Calculated properties

According to r2SCAN+U, MnHfSnO6 (manganese hafnium tin oxide) in P42nm has a mean Bader charge (Mn) of 2.08 e, a mean Bader charge (Hf) of 2.75 e, a mean Bader charge (Sn) of 2.60 e and a mean Bader charge (O) of -1.24 e. According to r2SCAN, with independent particles, intermetallic Ni5Cu6 in C2/m has a film's extinction coefficient k at 365 nm of 2.71 and a film's refractive index n at 365 nm of 1.63. According to r2SCAN, intermetallic MgRuSn in Fdd2 has a field gradient Vzz (Mg) of -1.48 ×10²¹ V/m², a field gradient's asymmetry (Mg) of 0.54, a quadrupole coupling size (Mg) of 7.12 MHz, a highest NQR line (Mg) of 2.03 MHz, a field gradient Vzz (Ru) of -4.76 ×10²¹ V/m² and a field gradient's asymmetry (Ru) of 0.88. At the r2SCAN level, La3Nb2N6 (lanthanum niobium nitride) in I4/mmm shows a calculated band gap of 0.00 eV. According to HSE06, Pb2O3 (lead oxide) in R-3 has a calculated band gap of 2.11 eV. According to PBEsol, substitutional Cl on the F site (ClF) in Cs2CaMnF6 (cesium calcium manganese fluoride) in Fm-3m (1 of 18 replaced) has a calculated widest gap near the Fermi level of 2.676 eV and a calculated gap between filled and empty levels of 2.676 eV. According to r2SCAN, CaAlGe (calcium aluminum germanide) in P63/mmc has a volume of 22.5 Å³ per atom. At the PBEsol+DMFT level, intermetallic Co3Ag2Cu2 in Cm shows a largest lasting moment of a d shell in the paramagnet of 1.183 μB, a largest instantaneous moment of a d shell of 1.703 μB and a mass enhancement of the quasiparticles of 3.130. At the r2SCAN level, MgHf2O5 in Cmcm shows a mean linear thermal expansion (1000 K) of 7.2 ppm/K and a mean linear thermal expansion (1300 K) of 7.3 ppm/K. At the r2SCAN+DMFT at 600 K with a fixed double counting, paramagnetic level, Fe3Co3Si2 in R3m shows a paramagnet's gap by DMFT of 0.0 eV, a largest instantaneous local moment along one axis by DMFT of 2.69 μB and a paramagnet's largest lasting local moment along one axis by DMFT of 2.46 μB. At the HSE06 level, the (11-20) surface of Sc2Zr3Zn2 in R3m (11.9 Å film) shows a density of states within about 0.2 eV of the Fermi level of 0.684 states/eV per atom. At the r2SCAN+rVV10 shifted to the HSE06 gap level, Ta2K3AsSe11 in Cc shows a calculated onset above band gap of 0.05 eV, an onset of direct absorption at 10 per μm of 2.45 eV and an efficiency of an ideal solar cell 0.5 μm thick by direct absorption of 21.5 %.